When CdSbP (P3m1) is calculated with sX-LDA, the DOS near E$_F$ (about ±0.2 eV) is 0.307 states/eV per atom. We ran r2SCAN+D3(BJ)-ATM+SOC on Sn$_3$Se$_4$Te$_2$ (P3m1, no. 156) (at p = 3 GPa) and found that its DOS near E$_F$ (about ±0.2 eV) is 0.171 states/eV per atom. When LaPdCuZn (R3m, no. 160) is calculated with WC, the DOS near E$_F$ (about ±0.2 eV) is 0.621 states/eV per atom and the mean carrier speed at the Fermi energy is 4.864 10⁵ m/s. When La$_2$PdAl$_6$ (P$\bar{3}$m1, no. 164) is calculated with hybrid DFT (HSE06), the DOS near E$_F$ (about ±0.2 eV) is 0.475 states/eV per atom. When Pd2AuZn3 (P4/mmm) (+1% biaxial strain in the (001) plane) is calculated with DFT-PBEsol, the DOS near E$_F$ (about ±0.2 eV) is 0.299 states/eV per atom, the E$_{strain}$ is 0.674 meV per atom and the half-trace of the in-plane stress tensor (compression negative) is 0.566 GPa. When LiNbPt$_2$ (P4/mmm, no. 123) ((001) in-plane biaxial strain of +2%) is calculated with WC, the DOS near E$_F$ (about ±0.2 eV) is 0.623 states/eV per atom and the mean carrier speed at the Fermi energy is 5.188 10⁵ m/s. We ran r2SCAN+rVV10 on CoPt$_3$Al$_4$ (R3, no. 146) (at p = 6 GPa) and found that its DOS near E$_F$ (about ±0.2 eV) is 0.565 states/eV per atom. We ran DFT (r2SCAN) on TaNb$_2$VN$_4$ (P$\bar{6}$m2, no. 187) and found that its DOS near E$_F$ (about ±0.2 eV) is 0.105 states/eV per atom.